Formula	Space group	Theory	Result
Cu2AuAl	Pmmn, no. 59	r²SCAN	cell volume (Z = 2) 108.8 Å³
LiBPbO4	I-4, no. 82	PBEsol	unit-cell volume (14 atoms) 163.9 Å³; volume per atom 11.71 Å³
Fe4Mo7N12	P1, no. 1	r²SCAN	cell volume V 231.6 Å³; number of formula units Z 1; volume per atom 10.07 Å³
Ac4Cu3AgO4SeS3	Cm, no. 8	r²SCAN	volume of the unit cell 608.2 Å³; number of formula units Z 2
PtNi2Cu2Al5	P4mm	r²SCAN-L	cell volume 128.1 Å³; number of atoms in the cell 10; volume per atom 12.81 Å³
PbBr2 (plumbous bromide)	P-62m, no. 189	r²SCAN+rVV10	unit-cell volume 261.4 Å³; number of formula units Z 3
HgTh6Te5	P4/mmm, no. 123	r²SCAN+rVV10	volume of the conventional unit cell (12 atoms) 339.6 Å³
ZnSb2O4 (zinc antimonite)	P4_2/mbc, no. 135	r²SCAN	conventional cell volume 435.7 Å³; number of atoms in the cell 28
W2MoO9	Cmmm	PET-OMAD-S (machine-learned potential)	cell volume (Z = 2) 360.3 Å³
Bi2GeTe3	P4/mmm, no. 123	r²SCAN+D4	cell volume V 193.9 Å³; number of formula units Z 1
pyrochlore Sc2Si2O7	Fd-3m	MACE-MPA-0 (machine-learned potential)	unit cell volume 823.3 Å³; number of formula units Z 8
Al3BP3As	Pmm2, no. 25	optB86b-vdW	volume of the conventional unit cell (8 atoms) 149.9 Å³
RbNa2SbSe4	I-42m, no. 121	HSEsol	cell volume 503.2 Å³; number of formula units Z 2
In3PtSn8	Pm-3m, no. 221	MS1	cell volume 335.8 Å³; number of atoms in the cell 12; volume per atom 27.99 Å³
K2CdCl4	C2/m, no. 12	PBEsol	conventional cell volume (Z = 2) 374.9 Å³; volume per atom 26.78 Å³
Na2SiS3	Cmc21	LDA	cell volume (24 atoms) 543.4 Å³; volume per atom 22.64 Å³